First-principles data

Calculations on Th2Fe17H3 (space group R-3m) with DFT-r2SCAN yield a minimum Fe–H interatomic distance of 1.90 Å, a minimum Fe–Fe interatomic distance of 2.40 Å and a minimum Th–H interatomic distance of 2.51 Å.
Calculations on Rb₂ScIO₆ (space group R-3m, #166) with DFT-r2SCAN yield a minimum I–O interatomic distance of 1.88 Å, a minimum Sc–O interatomic distance of 2.09 Å and a minimum Rb–O interatomic distance of 2.79 Å.